Computed values

We ran r²SCAN on LaHgO2Cl in P21/m and found that its electron density-of-states effective mass is 0.71 m_e, its electron effective density of states (Nc) at room temperature is 1.5e+19 cm⁻³, its splitting between the lowest and second-lowest conduction bands is 0.84 eV, its valence-band hole effective mass is 3.2 m_e, its m_h* (DOS) is 4.8 m_e and its N_v at room temperature is 2.6e+20 cm⁻³.

When InGaBr2 in P21/m is calculated with r2SCAN+rVV10 shifted to the HSE06 gap, the calculated energy difference ΔE (absorption onset minus band gap) is 0.41 eV, the threshold energy for direct absorption of 10 per micrometer is 2.82 eV, the direct absorption coefficient at 589 nm is 3.0 per μm and the ideal PCE at 0.5 μm absorber thickness (direct transitions only) is 19.1 %.

We ran r²SCAN on Mn6RhPt in P4/mmm and found that its unscreened plasma frequency is 3.65 eV, its r.m.s. Fermi speed is 4.33 ×10⁵ m/s, its λ × ρ_0 is 17.4 ×10⁻¹⁶ Ω m², its plasma frequency along the direction where it is lowest is 2.92 eV, its maximum plasma frequency is 3.96 eV and its best-axis ρλ is 15.2 ×10⁻¹⁶ Ω m².

When 2H-gallium antimonide is calculated with TPSSh (remark: doubtful: it includes the strain energy of another functional's geometry), the ΔE relative to the ZB phase is 7.29 meV per atom.

When Rb2MnBr4 in I4/mmm is calculated with r2SCAN+U+rVV10, the formation energy per atom is -1.7 eV/atom.

We ran r²SCAN on Cu2InGa2 in P63/mmc and found that its worst-axis ρ_0λ is 10.7 ×10⁻¹⁶ Ω m².

We ran r²SCAN on BaPt2Cu in R-3m and found that its ratio of absorption cross-section to particle volume for a small sphere suspended in water at wavelengths of 400 to 700 nm is 20 μm²/μm³ and its ratio of absorption cross-section to particle volume for a small sphere suspended in water at wavelengths of 700 to 1350 nm is 5.2 μm²/μm³.

We ran r²SCAN on a MnAl4(0 0 1) slab in Cm (top layer Mn, then 2 Al) and found that its work function is 4.1 eV.

We ran r²SCAN on the point defect W_Ga in α-gallium(III) oxide (1 in 16) and found that its total spin moment m_s of the cell is 2.926 Bohr magnetons.

When K6Na3GaSb4 in P63/mmc is calculated with r2SCAN+rVV10, the bulk modulus K is 20 GPa.

We ran r²SCAN on Ni5IrGa6 in C2/m and found that its unscreened plasma frequency is 5.01 eV, its r.m.s. Fermi speed is 4.91 ×10⁵ m/s, its λ × ρ_0 is 10.8 ×10⁻¹⁶ Ω m², its plasma frequency along the direction where it is lowest is 4.56 eV, its maximum plasma frequency is 5.41 eV and its best-axis ρλ is 9.66 ×10⁻¹⁶ Ω m².

When MgAlInGeO6 in R3 is calculated with MACE-MPA-0 (machine-learned potential) (remark: without LO-TO splitting), the top zone-centre optical mode is 659 1/cm.

When C16H13BF2O3 in P-1 is calculated with r2SCAN+rVV10 shifted to the HSE06 gap, the long-wavelength index of refraction is 1.92, the high-frequency dielectric constant is 3.69, the n at 589 nm is 2.14, the long-wavelength birefringence is 0.789, the optical birefringence at 589 nm is 1.221 and the threshold energy for direct absorption of 1 per micrometer is 2.58 eV.

We ran r²SCAN on MgGaON in Pca21 and found that its average on-site IFC (Mg) is 202 N/m, its average on-site IFC (Ga) is 311 N/m, its average on-site IFC (O) is 204 N/m and its average on-site IFC (N) is 306 N/m.

When FeNi in P63/mmc is calculated with r²SCAN, the CIE L* is 81, the color coordinate a* is 0.00, the CIELAB yellow-blue coordinate b* is -1 and the CIELAB chroma C* is 1.

We ran r²SCAN on Ca4RuN4 in P-1 and found that its bulk modulus K is 99 GPa.

We ran r²SCAN on SrIn2Ga2 in I4/mmm and found that its real dielectric function ε_1(633 nm) is -2.4 and its ε_2 at 633 nm is 21.

When CsKFeCl4 in P21 is calculated with r2SCAN+U+rVV10, the shortest Fe–Cl distance is 2.28 angstrom, the shortest K–Cl distance is 3.14 angstrom and the shortest Cs–Cl distance is 3.39 angstrom.

We ran r2SCAN+rVV10 on the (1-11) surface of CsAgTe in P-1 and found that its surface energy σ is 0.3 J/m^2.

When CsCl-type HoZn is calculated with r²SCAN, the Tc for a Coulomb pseudopotential of 0.10 with 4f moments neglected is 3.4 K and the Tc for a Coulomb pseudopotential of 0.16 with 4f moments neglected is 1.6 K.

We ran r2SCAN+rVV10 on La2YAs2 in P4/mbm and found that its volume dependence of the magnetic moment, ∂ln m/∂ln V is 2.09 and its modulus of hydrostatic compression is 70.0 GPa.

When ordered Rb0.8K0.2At in Immm is calculated with r2SCAN+rVV10, the formation energy per atom is -1.5 eV/atom.

When Sm2Mo2C3 in C2/m is calculated with r²SCAN, the Sm 5d partial density of states at the Fermi level per eV per Sm atom is 0.53, the Mo 4d partial density of states at the Fermi level per eV per Mo atom is 0.74 and the C 2p partial density of states at the Fermi level per eV per C atom is 0.13.

When magnesium boron nitride in P4/mmm is calculated with GGA-PBEsol, the G_H is 51.76 GPa, the E_VRH is 135.9 GPa, the C11 is 281.7 GPa, the C12 is 23.37 GPa and the C13 is 51.78 GPa.

We ran LDA (VWN) on MgPtGa3 in I4mm and found that its density of states within about 0.2 eV of the Fermi energy is 0.340 states/eV per atom.

We ran r²SCAN on a Ruddlesden-Popper SrLa2Al2O7(0 0 1) slab in I4/mmm (top layer O, then La) and found that its mean in-plane tensile surface stress is 2.5 N/m.

We ran r²SCAN on Zr2Pd4Pt in C2/m and found that its density of states at the Fermi energy including spin-orbit interaction is 0.35 per eV per atom.

When the point defect C_O in calcium peroxide in C2/c (in equilibrium with the phases into which the crystal would decompose) is calculated with r2SCAN with HSE06 band edges (remark: further charges may be stable), the defect formation energy E^f for a mid-gap Fermi level is 6.40 eV.

When Ba2IrPdZn6 in Fm-3m is calculated with r²SCAN, the Ba 5d partial density of states at the Fermi level per eV per Ba atom is 0.47, the Ir 5d partial density of states at the Fermi level per eV per Ir atom is 0.087, the Pd 4d partial density of states at the Fermi level per eV per Pd atom is 0.071 and the Zn 3d partial density of states at the Fermi level per eV per Zn atom is 0.004.

When the point defect Li_Mg in cubic perovskite potassium magnesium fluoride (in the growth that favours it most) is calculated with r2SCAN with HSE06 band edges (remark: further charges may be stable), the formation energy in the -1 charge state with the Fermi level at the valence band maximum is 3.15 eV.

We ran Boltzmann equation in r2SCAN+rVV10 on In3AlP4 in P-43m and found that its relative coherence contribution to the lattice thermal conductivity at room temperature (BTE, r2SCAN) is 0.45 %, its κ_L,max/κ_L,min at room temperature (r2SCAN, BTE) is 1.00, its r2SCAN BTE phonon thermal conductivity κ_ph in the direction of poorest heat conduction at room temperature is 37.70 W m-1 K-1, its mean relative spectral width of the phonon modes at room temperature from Boltzmann transport theory at the r²SCAN level is 0.51 % and its BTE-calculated mean phonon thermal conductivity κ_ph at room temperature using the r²SCAN functional is 37.70 W m-1 K-1.

When CuHg2InSe4 in I-42m is calculated with HSE06+D3, the net spin moment is 0.0 μB per atom.